Formula  Space group  System  Method  Remark  Result
SeTe₂  R3m  -  r²SCAN+rVV10 and r²SCAN  -  hole Frohlich coupling 0.572; hole polaron binding 11 meV; hole polaron mass 0.39 m_e; mean longitudinal polar phonon 18 meV
Na₈PoSb₂  Immm  -  r²SCAN+rVV10  -  mean Bader charge (Na) 0.79 e; mean Bader charge (Sb) -2.29 e; mean Bader charge (Po) -1.72 e
In4As2PSb  I-4  -  DFT-r2SCAN  -  volume 29.3 Å³/atom
BaMo6Te6  P-6  -  r²SCAN+rVV10  -  states at Fermi level with spin-orbit coupling 0.15 per eV per atom
Cs₂MgSiTe₄  I-42m  -  DFT-PBEsol  -  hole mass (harmonic mean over directions) 0.506 m_e; shear modulus (Hill average) 8.44 GPa; Young's modulus (Hill average) 21.82 GPa; elastic constant C11 29.80 GPa; elastic constant C12 10.25 GPa
hexagonal WSe₂(0001) with a PbFCl-type BaHBr(101) overlayer  -  -  r²SCAN+rVV10 with HSE06 band edges  -  valence offset (film less substrate) -1.12 eV; conduction offset (film less substrate) 1.54 eV
Pt(110)–1L ZrS₂ interface  -  -  r²SCAN+rVV10  the sheet didn't stay whole  unrelaxed work of separation 1.922 J/m²; spacing 1.98 Å; work function of the contact 5.401 eV
cubic PbTiO₃(100) with a tetragonal BaCu₂O₂(001) overlayer  -  -  r²SCAN+rVV10 with HSE06 band edges  -  valence offset (film less substrate) 0.39 eV; conduction offset (film less substrate) 0.27 eV
CuF₆Ge  P-1  for T = 300 K  DFT-r2SCAN  -  median free path (heat carriers) 14 nm; median speed (heat carriers) 2.5 km/s; median lifetime (heat carriers) 5.1 ps
K3(SeO4)F  I4/mcm  interstitial O, in the growth that favours it most  r²SCAN with HSE06 band edges  -  formation energy with Fermi level in mid gap 3.19 eV
Mn2FeGe3  Cmmm  -  DFT-r2SCAN  -  reflectance (450 nm) 46 %; reflectance (550 nm) 53 %; reflectance (633 nm) 54 %; reflectance (650 nm) 54 %
ordered MnCoIrGa₀.₅Al₀.₅  P-4m2  -  DFT-r2SCAN  -  field gradient Vzz (Co) 0.63 ×10²¹ V/m²; field gradient's asymmetry (Co) 0.89; quadrupole coupling size (Co) 6.44 MHz; highest NQR line (Co) 1.26 MHz; field gradient Vzz (Ga) 1.56 ×10²¹ V/m²; field gradient's asymmetry (Ga) 0.13
MgO₃V  Cmcm  double counting: following, bands: r2scan, kelvin: 600  r²SCAN+DMFT at 600 K with no U on the anions  -  magnetic ions' share of the states at the poorer edge of the gap by DMFT, taken as 0 if there is no gap or a wide band sets it 82 %
ordered Mo₀.₅W₀.₅V₂  F-43m  -  MACE-MPA-0 (machine-learned potential)  -  lowest optical phonon at the zone centre (negative if imaginary) 121.9 cm⁻¹
Mn3Co3Ga2  Pmmm  (010) surface, ending in Mn3Co over Co2Ga2  DFT-r2SCAN  -  work function 4.08 eV
Al₃Au₄Sr₂Zn  P-4m2  -  DFT-r2SCAN  -  resistivity times mean free path along worst axis 23.6 ×10⁻¹⁶ Ω m²